{"formula": "intermetallic Ir2CuGa", "sg": "Fm-3m, no. 225", "case": "constrained to the Ir2CuAl lattice", "xc": "PBEsol", "minimum optical phonon frequency ω_min at the Γ point (imaginary modes negative) [cm^-1]": 128.1}
{"formula": "Sn2HfSiO6", "sg": "R3", "xc": "r2SCAN+rVV10", "minimum optical phonon frequency ω_min at the Γ point (imaginary modes negative) [cm^-1]": 117.6}
{"formula": "intermetallic SrMgTiPt2", "sg": "I-4m2, no. 119", "xc": "HSE06", "minimum optical phonon frequency ω_min at the Γ point (imaginary modes negative) [cm^-1]": 98.51}
{"formula": "Mg4SnSe2Te3", "sg": "R3m, no. 160", "xc": "PBEsol", "minimum optical phonon frequency ω_min at the Γ point (imaginary modes negative) [cm^-1]": 46.69}
{"formula": "Pt5Au", "sg": "P4/mmm", "xc": "r2SCAN", "minimum optical phonon frequency ω_min at the Γ point (imaginary modes negative) [cm^-1]": 41.45}
{"formula": "intermetallic La2ZnAl3", "sg": "R-3m, no. 166", "xc": "LDA", "minimum optical phonon frequency ω_min at the Γ point (imaginary modes negative) [cm^-1]": 108.6}
{"formula": "CIN", "sg": "R3m", "case": "at 3 GPa", "xc": "PET-MAD-S 1.6+D3(BJ) (machine-learned potential)", "minimum optical phonon frequency ω_min at the Γ point (imaginary modes negative) [cm^-1]": 153.7}
{"formula": "B5N2P2As", "sg": "Imm2, no. 44", "xc": "MACE-MPA-0 (machine-learned potential)", "remark": "doubtful: it relaxed to a cell whose proportions differ from the given one's by over 8%", "minimum optical phonon frequency ω_min at the Γ point (imaginary modes negative) [cm^-1]": 162.0}
{"formula": "HfW2O8", "sg": "P-3m1", "case": "+0.8% biaxial strain in the (0001) plane", "xc": "r2SCAN+D3(BJ)", "minimum optical phonon frequency ω_min at the Γ point (imaginary modes negative) [cm^-1]": 38.55}
{"formula": "TaNb3As4O4", "sg": "Cm", "xc": "MACE-MPA-0 (machine-learned potential)", "minimum optical phonon frequency ω_min at the Γ point (imaginary modes negative) [cm^-1]": 29.59}
{"formula": "intermetallic Ti5Mo", "sg": "P-1, no. 2", "xc": "r2SCAN", "minimum optical phonon frequency ω_min at the Γ point (imaginary modes negative) [cm^-1]": 115.0}
{"formula": "CsPb2F5", "sg": "I4/mmm", "xc": "rev-vdW-DF2", "minimum optical phonon frequency ω_min at the Γ point (imaginary modes negative) [cm^-1]": 50.11}
{"formula": "TaW2", "sg": "Cmcm", "xc": "HSE06", "minimum optical phonon frequency ω_min at the Γ point (imaginary modes negative) [cm^-1]": 125.5}
{"formula": "NbSi5C6", "sg": "P3m1, no. 156", "xc": "PET-MAD-S 1.6 (machine-learned potential)", "minimum optical phonon frequency ω_min at the Γ point (imaginary modes negative) [cm^-1]": 94.45}
{"formula": "Sc4AsSb2Bi", "sg": "P2/m, no. 10", "case": "under biaxial strain of -3.6% in the (001) plane, other dimensions fixed", "xc": "PET-OMAD-S (machine-learned potential)", "minimum optical phonon frequency ω_min at the Γ point (imaginary modes negative) [cm^-1]": 51.84}
{"formula": "BaNbP2O8", "sg": "C2/m, no. 12", "case": "+1.5% [100] uniaxial strain", "xc": "PBEsol", "minimum optical phonon frequency ω_min at the Γ point (imaginary modes negative) [cm^-1]": 50.13}
{"formula": "intermetallic WCoRu", "sg": "Imm2, no. 44", "xc": "PET-OMat-S (machine-learned potential)", "minimum optical phonon frequency ω_min at the Γ point (imaginary modes negative) [cm^-1]": 93.50}
{"formula": "CdZnSi2SbP3", "sg": "P1, no. 1", "case": "P = 2 GPa", "xc": "PBEsol", "minimum optical phonon frequency ω_min at the Γ point (imaginary modes negative) [cm^-1]": 60.97}
{"formula": "intermetallic Ti2W", "sg": "I4/mmm, no. 139", "case": "under biaxial strain of +3% in the (001) plane, other dimensions fixed", "xc": "PBEsol", "minimum optical phonon frequency ω_min at the Γ point (imaginary modes negative) [cm^-1]": 150.2}
{"formula": "potassium gold selenide KAuSe2", "sg": "P4/mbm, no. 127", "case": "under biaxial strain of -2% in the (100) plane", "xc": "r2SCAN", "minimum optical phonon frequency ω_min at the Γ point (imaginary modes negative) [cm^-1]": 22.10, "mean high-frequency relative permittivity": 7.057, "orientationally averaged refractive index in the long-wavelength limit": 2.656}
{"formula": "intermetallic TiMo5", "sg": "Cmmm, no. 65", "case": "constrained to the VMo5 lattice", "xc": "r2SCAN", "minimum optical phonon frequency ω_min at the Γ point (imaginary modes negative) [cm^-1]": 198.7}
{"formula": "Heusler TiCu2Al", "case": "under biaxial strain of +1% in the (110) plane", "xc": "PBEsol", "minimum optical phonon frequency ω_min at the Γ point (imaginary modes negative) [cm^-1]": 132.8}
{"formula": "InGaSTe", "sg": "Ima2, no. 46", "xc": "PBEsol", "minimum optical phonon frequency ω_min at the Γ point (imaginary modes negative) [cm^-1]": -54.40}
{"formula": "TiNbMoPt", "sg": "F-43m", "xc": "HSE06", "minimum optical phonon frequency ω_min at the Γ point (imaginary modes negative) [cm^-1]": 148.5}